First-principles data

r2SCAN meta-GGA predicts that the Fe-Pt-Ni compound FePt₂Ni₄ (R-3m, no. 166) (remark: another spin order may be lower) has a total magnetic moment of 6.90 μB per formula unit.